Computed values

According to HSE03, O_Se (site 6 of 6) in Hf4SSe6Te (space group P3m1, #156) (1 in 24) (remark: doubtful) has a density of states within about 0.4 eV of the Fermi energy of 0.102 states/eV per atom.

At the LDA level, Ga_N[0] (1-fold site) in Ga5N2P2Sb (space group Cm, #8) (30-atom cell) (remark: doubtful: a label or description may not fit the structure that was computed) shows a density of states within about 0.4 eV of the Fermi energy of 0.172 states/eV per atom.

According to PBEsol, Ca2Zn3Ga4Si (space group C222, #21) has a density of states within about 0.4 eV of the Fermi energy of 0.251 states/eV per atom.

According to WC, Hf2VRh5 (space group Pbam, #55) has a density of states within about 0.4 eV of the Fermi energy of 0.752 states/eV per atom.

At the r2SCAN level, LuCu2Ni2In (space group P-4m2, #115) shows a density of states within about 0.4 eV of the Fermi energy of 0.602 states/eV per atom.

According to r2SCAN, Ge_i[0] in La2ScGe2 (space group P4/mbm, #127) (30-atom cell) has a density of states within about 0.4 eV of the Fermi energy of 0.667 states/eV per atom.

According to HISS, Y3Au3Ag3Al2Ga (space group Imm2, #44) has a density of states within about 0.4 eV of the Fermi energy of 0.291 states/eV per atom and a mixing energy relative to YAuAgAl and YAuAgGa in the F-43m structure of -4.336 meV atom⁻¹.

At the HSE06 level, Y6RuRh5 (space group Cmmm, #65) shows a density of states within about 0.4 eV of the Fermi energy of 0.299 states/eV per atom.